crystal  symmetry  method  result
Li2RhIn  F-43m, #216  GGA-PBEsol  cell volume per atom 15.1 Å^3/atom
NASICON-type AgZr2(PO4)3  -  r2SCAN+rVV10  net magnetization 0.00 μB/atom